Compound, Symmetry, System, Theory, "Share of the lattice thermal conductivity that is tunnelling between modes at 300 K by the Boltzmann equation in HSE06, with one element's mass changed [%]", "Share of the heat-carrying phonons' scattering that is by four-phonon collisions at 300 K by the Boltzmann equation in HSE06, with one element's mass changed [%]", "Free path beyond which half of the heat is carried at 300 K by the Boltzmann equation in HSE06, with one element's mass changed [nm]", "Lattice thermal conductivity along a at 300 K by the Boltzmann equation in HSE06, with one element's mass changed [W/(m K)]", "Lattice thermal conductivity along b at 300 K by the Boltzmann equation in HSE06, with one element's mass changed [W/(m K)]", "Lattice thermal conductivity along c at 300 K by the Boltzmann equation in HSE06, with one element's mass changed [W/(m K)]"
CdAsP, Pna21, "temperature: 300, mass of: Cd, mass: 48.0", "Boltzmann equation in the hybrid HSE06, with Cd's mass set to 48", 0.93, 8.3, 195.7, 8.87, 8.21, 10.58
PbZn2SiP4, I-4, "temperature: 300, mass of: Pb, mass: 118.7", "Boltzmann equation in the hybrid HSE06, with Pb's mass set to 118.7", 0.35, 8.3, 423.6, 23.08, 23.08, 20.74